First-principles data

C15 ZrCo2 by r²SCAN -> volume of the conventional unit cell 335.0 Å³, number of atoms in the cell 24